compound	symmetry	case	theory	remark	result	experiment
hexagonal ordered Ti2Ge0.5Si0.5C	P-6m2	-	r2SCAN	-	single-crystal elastic constant C11 312 GPa; single-crystal elastic constant C12 79.7 GPa; single-crystal elastic constant C13 106 GPa; single-crystal elastic constant C33 328 GPa; single-crystal elastic constant C44 137 GPa	-
Rb2MnBr4	I4/mmm	-	HSE06	-	ε_inf 2.96; RI 1.72; optical birefringence 0.038; below-gap reflectance 0.070; αe 22.4 Å³ per formula unit	-
KCoRhCl6	C2	-	r²SCAN+U+rVV10	-	average Bader charge of K 0.88 e; average Bader charge of Co 1.27 e; average Bader charge of Rh 1.04 e; average Bader charge of Cl -0.53 e	-
cubic PrYMg4 (111) surface	F-43m	-	RPBE	-	energy of hydrogen adsorption with the revised Perdew–Burke–Ernzerhof (RPBE) functional -0.50 eV	-
rhombohedral MgAgAu4Al2	R-3m	-	r2SCAN	-	reflectance at 450 nm 77 %; reflectance at 550 nm 71 %; reflectance at 633 nm 69 %; reflectance at 650 nm 69 %	-
SrHoNiH5	P21/m	-	Meep, on r²SCAN with the gap of HSE06	-	wire-grid polarizer extinction ratio at 193 nm 45.4 dB; TM transmittance of the wire-grid polarizer at 193 nm 27 %	-
orthorhombic AcAgO3	Pnma	-	r2SCAN	-	formation enthalpy -1.93 eV atom⁻¹	-
hexagonal CaZnPb	P6_3mc	electron carriers	r²SCAN + spin-orbit coupling	The undoped crystal's own electrons and holes change the coefficient by 10 μV/K or more up to 10²¹ per cm³ at 300 K, up to 10²¹ at 600 K and up to 10²¹ at 900 K, and the second set's often at heavier doping and lower temperature too. Those values hang on the overlap, and on giving electrons and holes the same relaxation time. r2SCAN can close a real gap. HSE06 gives these bands no gap	absolute Seebeck coefficient S(T = 900 K) at doping level N = 1e+18 cm⁻³ -66 uV/K; absolute Seebeck coefficient S(T = 900 K) at doping level N = 1e+19 cm⁻³ -67 uV/K; absolute Seebeck coefficient S(T = 900 K) at doping level N = 1e+20 cm⁻³ -70 uV/K; absolute Seebeck coefficient S(T = 900 K) at doping level N = 1e+21 cm⁻³ -71 uV/K	-
triclinic C15H18N4	P-1	-	r²SCAN+rVV10	-	average Bader charge of C 0.29 e; average Bader charge of H 0.05 e; average Bader charge of N -1.28 e	-
amorphous LaAlO3	-	Si on O's site, mean over sites	HSE06	this method missed its lab check; a learned potential made the glass; only 3 of 6 sites gave a value	E_vert(+2→+1) referenced to the valence band maximum 5.22 eV; vertical transition level (+2 → +1), depth below the conduction band minimum 0.06 eV; E_vert(+1→0) referenced to the valence band maximum 4.50 eV; vertical transition level (+1 → 0), depth below the conduction band minimum 0.74 eV	-
trigonal MgInAlF6	P312	-	r2SCAN	-	5s-projected electron count per In site in the occupied bands 1.9; occupied In 5s band center relative to the valence band maximum -0.79 eV; 5p-projected electron count per In site in the occupied bands 0.3; occupied In 5p band center relative to the valence band maximum -4.52 eV; 3p-projected electron count per Al site in the occupied bands 0.5; occupied Al 3p band center relative to the valence band maximum -5.53 eV	-
C7H13FeNO9	P-1	-	r²SCAN+U+rVV10	-	single-crystal elastic constant C45 4.7 GPa; single-crystal elastic constant C46 9.4 GPa; single-crystal elastic constant C56 1.5 GPa	-
hexagonal Sr3Ca3As4P2	P-62m	electron carriers	r²SCAN + spin-orbit coupling	The undoped crystal's own electrons and holes change the coefficient by 10 μV/K or more up to 10¹⁸ per cm³ at 600 K and up to 10¹⁹ at 900 K, and the second set's often at heavier doping and lower temperature too. Those values hang on the gap, and on giving electrons and holes the same relaxation time. r2SCAN usually makes a gap too narrow. HSE06 gives these bands a gap of 0.65 eV	absolute Seebeck coefficient S(T = 600 K) at doping level N = 1e+18 cm⁻³ -319 uV/K; absolute Seebeck coefficient S(T = 600 K) at doping level N = 1e+19 cm⁻³ -344 uV/K; absolute Seebeck coefficient S(T = 600 K) at doping level N = 1e+20 cm⁻³ -180 uV/K; absolute Seebeck coefficient S(T = 600 K) at doping level N = 1e+21 cm⁻³ -83 uV/K	-
triclinic C11H16Cl3N5Pd	P-1	v_Cl defect, 2i site at (0.33, 0.46, 0.28), in equilibrium with the host's decomposition products	r²SCAN+rVV10 with HSE06 band edges	-	defect formation energy with EF halfway between the VBM and CBM 0.92 eV	-
Magnéli phase Ti6O11	P-1	-	r²SCAN+U	-	bulk modulus 199 GPa	-
GaI2Cl	P-1	-	HSE06	-	calculated direct band gap 3.24 eV; calculated electronic band gap Eg with SOC included 3.01 eV; calculated smallest direct gap including spin–orbit coupling (SOC) 3.01 eV	-
hexagonal BaGeSi3O9	P-6c2	free holes	HSE06 + spin-orbit coupling	-	absolute Seebeck coefficient S(T = 600 K) at doping level N = 1e+18 cm⁻³ 758 uV/K; absolute Seebeck coefficient S(T = 600 K) at doping level N = 1e+19 cm⁻³ 560 uV/K; absolute Seebeck coefficient S(T = 600 K) at doping level N = 1e+20 cm⁻³ 361 uV/K; absolute Seebeck coefficient S(T = 600 K) at doping level N = 1e+21 cm⁻³ 168 uV/K	-
monoclinic Cs3Pu(PO4)2	C2/m	-	r2SCAN	-	energy separation to the next valence band of the same spin 0.13 eV; energy separation between the spin-up and spin-down valence-band maxima 2.71 eV	-
cubic hafnium(IV) sulfide	Fd-3m	-	LDA	-	cell volume per atom 21.0 Å^3/atom	-
orthorhombic CuSiB6	Cmce	-	HSE06	-	calculated direct band gap 1.96 eV	-
monoclinic Ba4Ir3O10	P2_1/c	-	r2SCAN	-	paramagnetic Curie temperature θp 73 K	Curie-Weiss temperature -766 K (single crystal, along a, fit 100-350 K)
hexagonal RbMnVO4	P6_3	-	r²SCAN+U	-	2p-projected electron count per O site in the occupied bands 5.0; occupied O 2p band center relative to the valence band maximum -3.25 eV	-
triclinic C13H10BrNO2	P-1	-	r²SCAN+rVV10	-	average Bader charge of C 0.16 e; average Bader charge of H 0.18 e; average Bader charge of O -1.21 e; average Bader charge of N -1.34 e; average Bader charge of Br -0.10 e	-
rhombohedral MgCd2Sn2Se5	R3m	-	PET-OMat-S (machine-learned potential)	-	formation enthalpy -0.60 eV atom⁻¹	-